Calculated properties

We ran r²SCAN+rVV10 on RbLuZnS3 (Cmcm) and found that its unit cell volume is 584.2 Å³, its number of atoms in the cell is 24 and its volume per atom is 24.34 Å³.
When CdMg5S5Se (P3m1) is calculated with DFT (PBEsol), the unit cell volume is 281.9 Å³ and the number of atoms in the cell is 12.
When wurtzite ZnO (P63mc) is calculated with DFT (PBEsol), the unit cell volume (4 atoms) is 47.18 Å³.
When 1T-vanadium diselenide is calculated with DFT (r2SCAN), the unit cell volume (Z = 1) is 64.74 Å³.
We ran MACE-MPA-0 (machine-learned potential) on Ca2TiRuO6 (I4/m) and found that its unit cell volume (20 atoms) is 234.0 Å³ and its volume per atom is 11.70 Å³.
When Ti4RuCu (P4/mmm) is calculated with r²SCAN+SOC, the unit cell volume (6 atoms) is 91.67 Å³.
We ran r²SCAN+D3(BJ) on Sn5CdO6 (P4mm) and found that its unit cell volume is 205.4 Å³ and its number of formula units Z is 1.
We ran r²SCANh on HfTi2O6 (P-31m) and found that its unit cell volume is 97.92 Å³, its number of atoms in the cell is 9 and its volume per atom is 10.88 Å³.
When Zn2Ge2P3Sb (C2) is calculated with hybrid DFT (HSE06), the unit cell volume is 352.2 Å³ and the number of formula units Z is 2.
We ran DFT (PBEsol) on Pt3Sn2 (Pnma) and found that its unit cell volume is 368.0 Å³ and its number of atoms in the cell is 20.
We ran DFT (r2SCAN) on Li2CuNi5 (I4/mmm) and found that its unit cell volume is 170.7 Å³ and its number of formula units Z is 2.
We ran DFT (r2SCAN) on SrNiCuAl (R3m) and found that its unit cell volume (hexagonal axes, 12 atoms) is 244.2 Å³ and its volume per atom is 20.35 Å³.
We ran SCAN+rVV10 on KLiF2 (R-3m) and found that its unit cell volume (hexagonal axes) is 234.4 Å³ and its number of formula units Z is 3.
We ran r²SCAN+rVV10+SOC on Mg2LiGaS4 (I-42m) and found that its unit cell volume (16 atoms) is 339.7 Å³.
We ran DFT (r2SCAN) on Ba2ZrSe2S2 (I4/mmm) and found that its unit cell volume is 426.2 Å³ and its number of formula units Z is 2.
When Li2Pd3B (P4_332) is calculated with PBE+D3, the unit cell volume is 303.1 Å³ and the number of formula units Z is 4.
When MgTiZnGa (Pmmm) is calculated with DFT (PBEsol), the unit cell volume is 63.06 Å³, the number of formula units Z is 1 and the volume per atom is 15.77 Å³.
When MgPbBr4 (P2/m) is calculated with r²SCAN+D3(BJ), the unit cell volume is 186.2 Å³ and the number of formula units Z is 1.
We ran DFT (PBE) on GaAlAs2 (P3m1) and found that its unit cell volume is 283.9 Å³ and its number of formula units Z is 3.
When epsilon-Au3In is calculated with DFT (r2SCAN), the unit cell volume is 147.2 Å³ and the number of atoms in the cell is 8.
When zirconium sesquioxide (P-4m2) is calculated with DFT (r2SCAN), the unit cell volume is 56.30 Å³, the number of formula units Z is 1 and the volume per atom is 11.26 Å³.
When lithium cyanide (Pmmn) is calculated with DFT-LDA, the unit cell volume (6 atoms) is 63.82 Å³.
We ran DFT (r2SCAN) on Li4NCl (R-3m) and found that its unit cell volume (hexagonal axes) is 224.3 Å³, its number of formula units Z is 3 and its volume per atom is 12.46 Å³.
We ran MACE-MPA-0 (machine-learned potential) on Pt5Co2Sn (I4/mmm) and found that its unit cell volume is 243.1 Å³ and its number of formula units Z is 2.
When SrCuGa (P63/mmc) is calculated with PET-OMAD-S (machine-learned potential), the unit cell volume (Z = 2) is 139.5 Å³ and the volume per atom is 23.25 Å³.
When Al3B2Sb3As2 (R3m) is calculated with DFT (PBEsol), the unit cell volume (hexagonal axes, 30 atoms) is 671.4 Å³.
We ran DFT (r2SCAN) on Mn2NiSb (Pmn2_1) and found that its unit cell volume is 120.1 Å³ and its number of formula units Z is 2.
We ran DFT (PBEsol) on Mg3S2Se (Imm2) and found that its unit cell volume (Z = 2) is 284.1 Å³.
When C12H4I4O2S4 (P-1) is calculated with rVV10, the unit cell volume is 433.1 Å³ and the number of atoms in the cell is 26.
We ran DFT (PBEsol) on AlWN2 (P-3m1) and found that its unit cell volume (4 atoms) is 36.65 Å³ and its volume per atom is 9.162 Å³.
We ran HSE03+SOC on ZrGa2Al (I-4m2) and found that its unit cell volume (Z = 2) is 138.9 Å³.
When Ni6CuAgAl4 (I4/mmm) is calculated with PET-OMat-S (machine-learned potential), the unit cell volume (24 atoms) is 294.1 Å³ and the volume per atom is 12.26 Å³.